* ZnSn3O4 [P4mm]: rev-vdW-DF2 hole mass (harmonic mean over directions) 1.236 m_e
* KTaO<sub>3</sub> (potassium metatantalate) [Pm-3m]: BLYP (remark: doubtful) hole mass (harmonic mean over directions) 1.503 m_e
* Al<sub>4</sub>P<sub>4</sub>SZn [R3m]: optB86b-vdW hole mass (harmonic mean over directions) 0.450 m_e
* Pb<sub>3</sub>S<sub>4</sub>Sb<sub>2</sub>Te<sub>2</sub> [R-3m]: BEEF-vdW hole mass (harmonic mean over directions) 0.204 m_e
* CaO<sub>8</sub>Sb<sub>2</sub>Sn [C2/m]: SCAN hole mass (harmonic mean over directions) 1.660 m_e
* Au<sub>3</sub>BrSe<sub>3</sub>Te [R3m]: SCAN hole mass (harmonic mean over directions) 1.021 m_e
* As<sub>4</sub>HgMg<sub>4</sub>Zn [P3m1], 1/1 superlattice: EV93 (remark: doubtful: the gap is so narrow that the bands may be inverted) hole mass (harmonic mean over directions) 0.285 m_e
* Hf2ZrSe5S [Cm]: DFT (PBEsol) hole mass (harmonic mean over directions) 0.367 m_e, shear modulus (Hill average) 32.67 GPa, Young's modulus (Hill average) 79.55 GPa, highest zone-centre vibration of the computed cell 329.9 cm⁻¹, energy of mixing from Hf2ZrS6 and Hf2ZrSe6 in the Cm structure 1.031 meV/atom, Poisson's ratio (Hill average) 0.218